DFT results

When CaRu2Ga2B (#123) is calculated with r²SCAN, the absorption cross section per unit volume of a small sphere in water from 400 to 700 nm is 15 μm²/μm³ and the absorption cross section per unit volume of a small sphere in water from 700 to 1350 nm is 8.7 μm²/μm³.
When Zr2NbIn (#123) is calculated with r²SCAN, the absorption cross section per unit volume of a small sphere in water from 400 to 700 nm is 14 μm²/μm³ and the absorption cross section per unit volume of a small sphere in water from 700 to 1350 nm is 4.5 μm²/μm³.